DFT results

Crystal; Space group; System; Functional; Remark; Calculated energy band gap [eV]
Zr3Fe2Co; No. 123; -; DFT (r2SCAN); -; 0.00
Rb2OsO2F4; No. 12; -; DFT (LDA); -; 1.13
Li3Tb2TmSe6; No. 12; -; DFT (r2SCAN); 4f levels left out; 1.97
CoSn4; No. 152; -; DFT (r2SCAN); -; 0.00
CeGdCu2O2Se2; No. 99; -; hybrid DFT (HSE06); -; 2.36
SrZr3O4F6; No. 225; -; hybrid DFT (HSE06); -; 6.40
Pb4SnS3Se2; No. 139; +2% uniaxial deformation along [110]; hybrid DFT (HSE06); -; 0.54
HfZrB4; No. 191; 2/2 SL; hybrid DFT (HSE06); -; 0.00
ScAlN2; No. 129; (001) face, 8.4 Å thick film; HSEsol; -; 1.84
Mg3ZnPb2S4Se2; No. 1; under biaxial strain of +1.5% in the (001) plane; hybrid DFT (HSE06); -; 2.62
Ba2LaCu5S6; No. 12; -; hybrid DFT (HSE06); -; 1.80
In3P2As; P-3m1; -; hybrid DFT (HSE06); -; 0.00
Au2HgGeS2Te2; No. 5; -; optPBE-vdW; -; 0.78
TaNiRhZn; No. 119; -; DFT-PBEsol; -; 0.00
WRu6Al5; Cmmm; -; DFT (r2SCAN); -; 0.00
Na4Tl4Al6Si6O24BrF; No. 146; -; hybrid DFT (HSE06); -; 4.77